Simulation summary

Formula & Space group & Method & Result \\
\hline
Y2Pt4ZnIn3 & P-4m2, #115 & SCAN & density of states within about 0.2 eV of the Fermi energy 0.397 states/eV per atom \\
CBrN & I4mm, #107 & HSE06+D3 & lowest optical-branch frequency at the BZ center (negative for an imaginary mode) 124.4 cm^-1 \\